DFT results

compound  symmetry  theory  remark  result
ZrV(BO3)2  R-3  DFT (r2SCAN)  -  total magnetic moment 0.00 μB per formula unit
trigonal La1 O6 Te1 Ti1  P312, No. 149  DFT (r2SCAN)  -  net magnetic moment 0.00 μB per formula unit
rhombohedral Ag1 Bi1 Ge3 Te5  R3m, No. 160  r²SCAN+rVV10  -  net moment per formula unit 0.00 μB
tetragonal Lu1 Sb1 Te1  P4/nmm, No. 129  DFT (r2SCAN)  -  total moment μ_tot 0.00 μB per formula unit
tetragonal Co2 Gd1 Si2  I4/mmm, No. 139  DFT (r2SCAN)  -  net moment 0.00 μB/formula unit
hexagonal Cu1 Si3 Y2  P-6m2, No. 187  DFT (r2SCAN)  -  net magnetic moment 0.00 μB/formula unit
tetragonal Co1 Mg1 N1 Ni2  P4/mmm, No. 123  vdW-DF2  another spin order may be lower  magnetic moment per formula unit 1.54 μB
SrIrTeO6  P312  DFT (r2SCAN)  -  total magnetic moment 0.00 μB/formula unit
monoclinic B2 Cu2 S3 Se1  C2, No. 5  DFT (r2SCAN)  -  total magnetic moment per formula unit 0.00 μB
orthorhombic F5 Rb2 Ti1  Immm, No. 71  r²SCAN+U  -  net moment per formula unit 0.00 μB
inverse Heusler Fe2CoSi  F-43m  DFT (PBEsol)  -  net magnetic moment 4.86 μB per formula unit
ScMo26  Im-3m  DFT (r2SCAN)  -  total spin moment 0.00 μB per formula unit
Ba2CuTeO6  I4/mmm  DFT (r2SCAN)  -  total magnetic moment 0.00 μB/formula unit
tetragonal Al3 Ir2 Mn1  P4/mmm, No. 123  WC  other calculations of this phase find no net moment  net magnetic moment 1.57 μB/formula unit
TlNp2F8  C2/m  DFT (r2SCAN)  -  magnetic moment per formula unit 7.00 μB
TlVSi2O6  C2/c  PBE+U  another spin order may be lower  net moment per formula unit 2.0 μB